Calculated properties

* orthorhombic Ta₂V in No. 63: r²SCAN 5d orbital population per Ta atom (occupied states) 4.0, occupied Ta 5d band center relative to the Fermi level -1.77 eV, 3d orbital population per V atom (occupied states) 3.9, occupied V 3d band center relative to the Fermi level -1.36 eV
* orthorhombic K₂NiTe₂ in No. 71: r2SCAN+rVV10 ΔE_hull 36 meV/atom, atomization energy per atom 3.14 eV/atom, density 4.27 g/cc, spin-orbit-corrected formation energy per atom -0.777 eV/atom
* orthorhombic Co₃Ni₁₃ in No. 38: r²SCAN (remark: metallic, and in good metals electrons carry most of the heat) bulk/shear modulus ratio 2.55, speed of longitudinal sound waves 6.02 km/s, sound velocity vT (shear mode) 3.06 km/s, Debye velocity 3.43 km/s, ΘD 465 K, minimum lattice thermal conductivity 1.4 W/(m K)
* Sc5CCl8 in C2/m: r²SCAN C_abs/V of a small sphere in water (400–700 nm) 14 μm²/μm³, C_abs/V of a small sphere in water (700–1350 nm) 13 μm²/μm³